Simulation summary

PBEsol run on triclinic Mg6SO3Se2 (space group P1, No. 1), at 3 GPa finished: cell volume per atom = 15.2 Å^3/atom
r2SCAN+U run on triclinic TlNp6O18 (space group P1, No. 1) finished: calculated minimum vertical gap between the valence and conduction bands = 1.63 eV, bandgap calculated with spin–orbit coupling (SOC) = 1.13 eV
r2SCAN run on HfTiIr4Zn2 (space group I-4m2), -1.6% biaxial strain in the (001) plane finished: cell volume per atom = 14.8 Å^3/atom
r2SCAN with spin–orbit coupling run on fergusonite lutetium niobate, n-type carriers finished: maximum power factor divided by relaxation time at 300 K = 21 ×10¹⁰ W/(m K² s), maximum power factor divided by relaxation time at 600 K = 36 ×10¹⁰ W/(m K² s), maximum power factor divided by relaxation time at 900 K = 39 ×10¹⁰ W/(m K² s)
HSE06+D3(BJ) run on BiSbAlS4Br (space group Cm), -2.4% biaxial strain in the (001) plane finished: calculated band gap = 2.02 eV
r2SCAN+D4 run on rhombohedral Bi3Sb2Br2 (space group R-3m, No. 166) finished: volumetric mass density = 7.40 g cm⁻³, energy above the lowest-energy combination of other phases = 132 meV per atom, DOS(E_F) = 0.72 per eV per atom
r2SCAN+rVV10 and r2SCAN run on monoclinic InGa2As3 (space group Cc, No. 9) finished: Fröhlich α (electrons) = 0.055, E_b (electron polaron) = 1.8 meV, electron polaron mass = 0.040 m_e, Fröhlich coupling constant α for holes = 0.171, h⁺ polaron binding energy = 5.5 meV, average LO phonon energy = 32 meV
r2SCAN+rVV10 run on a-Ti0.37Hf0.32Al0.31O1.845 (remark: a learned potential made the glass) finished: gravimetric density = 5.693 g cm⁻³, Young's modulus (Y) = 134.459 GPa, mean coordination of the cations = 5.616, mean bond length = 1.973 Å, formation energy = -3.410 eV/atom
r2SCAN with spin–orbit coupling run on monoclinic BiTaF8 (space group P2_1/m, No. 11), n-type carriers finished: thermoelectric power at 300 K and a carrier density of 1e+18 cm⁻³ = -665 μV K⁻¹, thermoelectric power at 300 K and a carrier density of 1e+19 cm⁻³ = -467 μV K⁻¹, thermoelectric power at 300 K and a carrier density of 1e+20 cm⁻³ = -272 μV K⁻¹, thermoelectric power at 300 K and a carrier density of 1e+21 cm⁻³ = -96 μV K⁻¹
r2SCAN run on rhombohedral ScHf4S8 (space group R-3m, No. 166) finished: formation enthalpy = -1.87 eV/atom
HISS run on (010)-oriented monoclinic InGa4As4Sb surface (space group Cm, No. 8), 8.2 Å thick film finished: CBM depth below vacuum = 3.68 eV
r2SCAN run on Ba4CaTiNb2O12 (space group P63mc) finished: calculated band gap = 3.07 eV
r2SCAN run on triclinic Ba(PF6)F (space group P-1, No. 2) finished: mean on-site force constant Φ_ii of Ba = 97 N/m, mean on-site force constant Φ_ii of P = 870 N/m, mean on-site force constant Φ_ii of F = 206 N/m
LDA run on (110)-oriented tetragonal MgScHfFe surface (space group P4mm, No. 99), 10.8 Å thick film finished: mean density of states in a window of roughly ±0.2 eV centred on E_F = 0.787 states/eV per atom
r2SCAN+rVV10 run on monoclinic RbLiScBr5 (space group C2/c, No. 15) finished: nearest-neighbour bond length d(Li–Br) = 2.48 Å, nearest-neighbour bond length d(Sc–Br) = 2.64 Å, nearest-neighbour bond length d(Rb–Br) = 3.33 Å
r2SCAN run on Sr3Ca2Ge2N6 (space group C2/m), (001) surface finished: surface energy γ = 1.18 J/m²
HSE06 run on β-Ga2O3 (space group C2/m), Hf on Ga's site next to Ti on Ga's site finished: ε(2+/+) − E_v = 3.14 eV, E_c − ε(2+/+) = 1.04 eV
r2SCAN run on orthorhombic VRh5 (space group Cmmm, No. 65) finished: reflectance at a wavelength of 450 nm = 76 %, reflectance at a wavelength of 550 nm = 77 %, reflectance at a wavelength of 633 nm = 77 %, reflectance at a wavelength of 650 nm = 77 %
r2SCAN+rVV10 run on (230)-oriented orthorhombic ordered AlSb0.25As0.75 surface (space group Pmn2_1, No. 31) finished: surface energy γ = 0.82 J/m²
r2SCAN+rVV10 run on monoclinic Cs2Au2UTe4 (space group C2/m, No. 12) finished: cell volume per atom = 36.6 Å^3/atom
PBEsol run on SrZnO2 (space group R-3m), +2% biaxial strain in the (10-10) plane, other dimensions held finished: m_e* = 0.49 m_e
r2SCAN run on SrSbF5 (space group Pbcm) finished: elastic constant C11 = 71.9 GPa, elastic constant C12 = 25.1 GPa, elastic constant C13 = 37.9 GPa, elastic constant C22 = 66.0 GPa, elastic constant C23 = 35.1 GPa, elastic constant C33 = 66.6 GPa
r2SCAN+D3(BJ) run on rhombohedral WSnS2Se2 (space group R3m, No. 160), at 3 GPa finished: mean density of states in a window of roughly ±0.2 eV centred on E_F = 0.129 states/eV per atom
r2SCANh run on spinel MgRh2O4 finished: calculated minimum vertical gap between the valence and conduction bands = 2.64 eV, volumetric mass density = 6.32 g cm⁻³, energy above the lowest-energy combination of other phases = -32 meV per atom
r2SCAN run on orthorhombic Ta2Ge (space group Pnma, No. 62) finished: Ta 5d orbital occupancy per atom = 4.1, occupied Ta 5d band center relative to the Fermi level = -2.70 eV, Ge 4s orbital occupancy per atom = 1.2, occupied Ge 4s band center relative to the Fermi level = -10.23 eV, Ge 4p orbital occupancy per atom = 3.0, occupied Ge 4p band center relative to the Fermi level = -4.26 eV
HSE06 run on MgZn6S6Se (space group R3m), +2% biaxial strain in the (0001) plane finished: calculated band gap = 2.77 eV
r2SCAN run on cubic ordered V2W0.5Mo0.5 (space group F-43m, No. 216) finished: imaginary part of the dielectric constant due to interband transitions at 0.5 eV = 27, imaginary part of the dielectric constant due to interband transitions at 0.75 eV = 46, imaginary part of the dielectric constant due to interband transitions at 1 eV = 42, imaginary part of the dielectric constant due to interband transitions at 1.25 eV = 38, imaginary part of the dielectric constant due to interband transitions at 1.5 eV = 40, imaginary part of the dielectric constant due to interband transitions at 2 eV = 44
r2SCAN run on Mo11FeSi24 (space group C2) finished: volumetric mass density = 6.23 g cm⁻³, energy above the lowest-energy combination of other phases = 67 meV per atom, cohesive energy = 5.35 eV/atom
r2SCAN with spin–orbit coupling run on tetragonal Zr6FeZn (space group I4/mmm, No. 139) finished: magnetic anisotropy constant K = 0.062 MJ/m³, MCA energy = 0.063 meV per magnetic atom
PBEsol run on orthorhombic Ta3TiSi8 (space group C222, No. 21) finished: formation enthalpy = -0.59 eV/atom
r2SCAN run on tetragonal Hf5Mn4Rh (space group P4/mmm, No. 123) finished: product of resistivity and electron mean free path along the least favourable axis = 81.4 ×10⁻¹⁶ Ω m²
r2SCAN run on hexagonal Y3CuGeS7 (space group P6_3, No. 173) finished: F_vib(50 K) = 39 meV per atom, F_vib(100 K) = 36 meV per atom, F_vib(200 K) = 20 meV per atom, F_vib(298 K) = -6 meV per atom, F_vib(600 K) = -126 meV per atom, F_vib(1000 K) = -344 meV per atom